{"compound": "SrMg2Ga2N4", "space_group": "Cm, No. 8", "method": "G0W0@r2SCAN (with r2SCAN's spin-orbit coupling added)", "calculated G0W0+SOC direct band gap [eV]": 3.33, "calculated offset of the smallest direct gap above the band gap in G0W0 with SOC [eV]": 0.00}
{"compound": "CdAl4As4S", "space_group": "R3m, No. 160", "method": "G0W0@r2SCAN (with r2SCAN's spin-orbit coupling added)", "calculated G0W0+SOC direct band gap [eV]": 2.55, "calculated offset of the smallest direct gap above the band gap in G0W0 with SOC [eV]": 0.00}
{"compound": "In4Se3S", "space_group": "R3m, No. 160", "method": "G0W0@r2SCAN (with r2SCAN's spin-orbit coupling added)", "calculated G0W0+SOC direct band gap [eV]": 1.53, "calculated offset of the smallest direct gap above the band gap in G0W0 with SOC [eV]": 0.00}
{"compound": "Ca2MgSnTe4", "space_group": "R-3m", "method": "G0W0@r2SCAN (with r2SCAN's spin-orbit coupling added)", "calculated G0W0+SOC direct band gap [eV]": 2.01, "calculated offset of the smallest direct gap above the band gap in G0W0 with SOC [eV]": 0.00}
{"compound": "PbTa2O6", "space_group": "P4/mmm, No. 123", "method": "G0W0@r2SCAN (with r2SCAN's spin-orbit coupling added)", "calculated G0W0+SOC direct band gap [eV]": 4.25, "calculated offset of the smallest direct gap above the band gap in G0W0 with SOC [eV]": 0.53}
{"compound": "W2TeSe3", "space_group": "Cmce, No. 64", "method": "G0W0@r2SCAN (with r2SCAN's spin-orbit coupling added)", "calculated G0W0+SOC direct band gap [eV]": 1.29, "calculated offset of the smallest direct gap above the band gap in G0W0 with SOC [eV]": 0.03}
{"compound": "K4LaBi3S8", "space_group": "R-3m, No. 166", "method": "G0W0@r2SCAN (with r2SCAN's spin-orbit coupling added)", "calculated G0W0+SOC direct band gap [eV]": 2.27, "calculated offset of the smallest direct gap above the band gap in G0W0 with SOC [eV]": 0.23}
{"compound": "RbTlS3", "space_group": "P21, No. 4", "method": "G0W0@r2SCAN (with r2SCAN's spin-orbit coupling added)", "calculated G0W0+SOC direct band gap [eV]": 2.25, "calculated offset of the smallest direct gap above the band gap in G0W0 with SOC [eV]": 0.10}